Calculated properties

| Formula | Symmetry | Method | Remark | Result |
|---|---|---|---|---|
| MnTa2P6O21 | P21/c | r2SCAN+U | - | total magnetic moment 5.00 μB per formula unit |
| YMoBr6 | P321 | r2SCAN+D4 | - | magnetic moment per formula unit 0.00 μB |
| ZrSc3O | Pm-3m | PBEsol | - | net magnetic moment 0.00 μB/formula unit |
| Ta5C3 | P63/mmc | r²SCAN | - | net moment per formula unit 0.00 μB |
| Zn8Fe4SbO32P7 | P1 | r2SCAN+U | the magnetic order is undecided | total spin moment 16.00 μB/formula unit |
| bismuth scandate (BiScO3) | C2/c | r²SCAN | - | total spin moment 0.00 μB/formula unit |
| D03 Fe3Ge | - | r2SCAN+rVV10 | - | total magnetic moment 7.11 μB/formula unit |
| As3Te4 | R-3m | r2SCAN+rVV10 | - | net moment 0.00 μB per formula unit |